Calculated properties

We ran DFT-r2SCAN on Eu(CH3ON)2(HCO2)3 (C2) and found that its shortest N–H distance is 1.01 Å, its shortest H–C distance is 1.09 Å, its shortest C–O distance is 1.24 Å and its shortest Eu–O distance is 2.37 Å.
When Rb<sub>4</sub>Tl<sub>2</sub>S<sub>5</sub> (#2) is calculated with r2SCAN+rVV10, the shortest Tl–S distance is 2.45 Å and the shortest Rb–S distance is 3.13 Å.
We ran DFT-r2SCAN on Ba<sub>2</sub>InGe<sub>3</sub> (#8) and found that its smallest germanium–germanium separation d<sub>min</sub> is 2.56 Å, its shortest In–Ge distance is 2.69 Å and its shortest Ba–Ge distance is 3.30 Å.
We ran r2SCAN+rVV10 on C14H18ClNO2 (P-1) and found that its shortest C–H distance is 1.08 Å, its shortest C–O distance is 1.21 Å, its smallest carbon–carbon separation d<sub>min</sub> is 1.39 Å, its shortest C–N distance is 1.45 Å and its shortest C–Cl distance is 1.74 Å.
When CuAg<sub>4</sub>In (#123) is calculated with DFT-r2SCAN, the shortest Cu–Ag distance is 2.66 Å, the smallest silver–silver separation d<sub>min</sub> is 2.89 Å and the smallest indium–indium separation d<sub>min</sub> is 3.01 Å.
We ran DFT-r2SCAN on rhombohedral NdOF and found that its shortest Nd–O distance is 2.37 Å and its shortest Nd–F distance is 2.52 Å.
When TbRuSi (#62) is calculated with DFT-r2SCAN, the shortest Ru–Si distance is 2.43 Å and the shortest Tb–Ru distance is 2.92 Å.
We ran r2SCAN+rVV10 on Ag<sub>2</sub>PoAt (#2) and found that its shortest Ag–Po distance is 2.85 Å, its smallest silver–silver separation d<sub>min</sub> is 2.86 Å and its shortest Ag–At distance is 2.93 Å.
When CaY2Te4 (Cmcm) is calculated with r2SCAN+rVV10, the shortest Y–Te distance is 3.00 Å and the shortest Ca–Te distance is 3.12 Å.
We ran DFT-r2SCAN on Y8Ag2Ga (C2/m) and found that its shortest Y–Ag distance is 2.86 Å and its shortest Y–Ga distance is 3.04 Å.
When RbBaGaF<sub>6</sub> (#163) is calculated with DFT-r2SCAN, the shortest Ga–F distance is 1.90 Å, the shortest Ba–F distance is 2.67 Å and the shortest Rb–F distance is 2.73 Å.
We ran r2SCAN+rVV10 on TlAcCl (#166) and found that its smallest thallium–thallium separation d<sub>min</sub> is 3.01 Å and its shortest Ac–Cl distance is 3.11 Å.